C14H12ClIN2O3 (space group P-1) / r2SCAN+rVV10 / average Bader charge of C: 0.33 e / average Bader charge of H: 0.16 e / average Bader charge of O: -1.24 e / average Bader charge of N: -1.34 e / average Bader charge of I: 0.13 e / average Bader charge of Cl: -0.26 e
Sc5MgZr2 (space group P-1) / r2SCAN meta-GGA / average Bader charge of Sc: 0.84 e / average Bader charge of Mg: 0.33 e / average Bader charge of Zr: -2.27 e
LiPd2Sn (space group Fm-3m) / r2SCAN meta-GGA / average Bader charge of Li: 0.86 e / average Bader charge of Pd: -0.69 e / average Bader charge of Sn: 0.52 e
Hf2VS4 (space group C2/m) / r2SCAN meta-GGA / average Bader charge of Hf: 1.94 e / average Bader charge of V: 1.31 e / average Bader charge of S: -1.30 e
C7H8CdN4O5S (space group P21) / r2SCAN+rVV10 / average Bader charge of Cd: 1.40 e / average Bader charge of C: 0.51 e / average Bader charge of O: -1.38 e / average Bader charge of N: -1.07 e / average Bader charge of H: 0.27 e / average Bader charge of S: 4.06 e
NaRhF4 (space group P21/c) / r2SCAN meta-GGA / average Bader charge of Na: 0.91 e / average Bader charge of Rh: 1.69 e / average Bader charge of F: -0.65 e
Na5Hf2F13 (space group C2/m) / r2SCAN meta-GGA / average Bader charge of Na: 0.91 e / average Bader charge of Hf: 2.91 e / average Bader charge of F: -0.80 e
Ba2InZrS5 (space group Cmc21) / r2SCAN+rVV10 / average Bader charge of Ba: 1.47 e / average Bader charge of In: 1.28 e / average Bader charge of Zr: 1.92 e / average Bader charge of S: -1.23 e
Ta2Cr4Al3C3 (space group C2/c) / r2SCAN meta-GGA / average Bader charge of Ta: 1.31 e / average Bader charge of Cr: 0.40 e / average Bader charge of Al: 0.32 e / average Bader charge of C: -1.68 e
Rb2CaV2O7 (space group P21/c) / r2SCAN meta-GGA / average Bader charge of Rb: 0.87 e / average Bader charge of Ca: 1.65 e / average Bader charge of V: 2.23 e / average Bader charge of O: -1.12 e
La2Ni4AgAs3 (space group P-4m2) / r2SCAN meta-GGA / average Bader charge of La: 1.56 e / average Bader charge of Ni: -0.15 e / average Bader charge of Ag: -0.26 e / average Bader charge of As: -0.75 e
BaPdTe (space group P63/mmc) / r2SCAN+rVV10 / average Bader charge of Ba: 1.34 e / average Bader charge of Pd: -0.56 e / average Bader charge of Te: -0.78 e
LaY3Ga4 (space group P4/mmm) / r2SCAN meta-GGA / average Bader charge of La: 1.13 e / average Bader charge of Y: 1.46 e / average Bader charge of Ga: -1.38 e
V3PtN (space group Pmmm) / r2SCAN meta-GGA / average Bader charge of V: 1.11 e / average Bader charge of Pt: -1.56 e / average Bader charge of N: -1.76 e
Ba2Ir2Ga5 (space group P4/mmm) / r2SCAN meta-GGA / average Bader charge of Ba: 1.22 e / average Bader charge of Ir: -1.50 e / average Bader charge of Ga: 0.11 e
V4CoAuC2 (space group P-6m2) / r2SCAN meta-GGA / average Bader charge of V: 1.27 e / average Bader charge of Co: -0.68 e / average Bader charge of Au: -0.83 e / average Bader charge of C: -1.78 e
Y2Rh3Al9 (space group C2/c) / r2SCAN meta-GGA / average Bader charge of Y: 1.53 e / average Bader charge of Rh: -4.27 e / average Bader charge of Al: 1.08 e
La4MgNi (space group F-43m) / r2SCAN meta-GGA / average Bader charge of La: 0.60 e / average Bader charge of Mg: -0.60 e / average Bader charge of Ni: -1.67 e
Sr4V4O11 (space group Pm) / r2SCAN+U / average Bader charge of Sr: 1.61 e / average Bader charge of V: 2.03 e / average Bader charge of O: -1.32 e
TiPtCuIn (space group F-43m) / r2SCAN meta-GGA / average Bader charge of Ti: 1.48 e / average Bader charge of Pt: -1.64 e / average Bader charge of Cu: -0.27 e / average Bader charge of In: 0.44 e
La3CoGe (space group P21/m) / r2SCAN meta-GGA / average Bader charge of La: 0.98 e / average Bader charge of Co: -1.26 e / average Bader charge of Ge: -1.69 e
NiTi2O5 (space group Cmcm) / r2SCAN+U / average Bader charge of Ni: 1.38 e / average Bader charge of Ti: 2.38 e / average Bader charge of O: -1.23 e
NiGaO3 (space group P-1) / r2SCAN+U / average Bader charge of Ni: 1.48 e / average Bader charge of Ga: 1.99 e / average Bader charge of O: -1.16 e
RbNa2HgF8 (space group P-1) / r2SCAN meta-GGA / average Bader charge of Rb: 0.92 e / average Bader charge of Na: 0.92 e / average Bader charge of Hg: 1.83 e / average Bader charge of F: -0.57 e